Within r2SCAN, orthorhombic AlHf2Zn3 [Pmm2] is found to have a unit cell volume of 100.1 Å³ and a number of formula units Z of 1.
rhombohedral AlIn3O6 [R3] was studied in MACE-MPA-0 (machine-learned potential), where its unit cell volume (hexagonal axes) equals 357.0 Å³, its number of formula units Z equals 3 and its volume per atom equals 11.90 Å³.
Within r2SCAN+rVV10, rhombohedral Rb4Te8UY3 [R-3m] is found to have a unit cell volume (hexagonal axes) of 1795 Å³, a number of formula units Z of 3 and a volume per atom of 37.39 Å³.
Within PET-OMat-S (machine-learned potential), FeNi5Zn2C2 [I4/mmm] is found to have a unit cell volume (20 atoms) of 211.7 Å³.
Within MACE-MPA-0 (machine-learned potential), monoclinic La3O8Y [Cm] is found to have a unit cell volume (Z = 2) of 360.3 Å³ and a volume per atom of 15.01 Å³.
CaYAlSi [Amm2] was studied in PBEsol, where its unit cell volume equals 189.6 Å³, its number of formula units Z equals 2 and its volume per atom equals 23.70 Å³.
rhombohedral Cs3I8K4Rb [R-3m] was studied in r2SCAN+rVV10, where its unit cell volume (hexagonal axes) equals 2328 Å³ and its number of formula units Z equals 3.
monoclinic ordered AlP0.6As0.4 [Cm] was studied in HSE06, where its unit cell volume equals 428.9 Å³ and its number of atoms in the cell equals 20.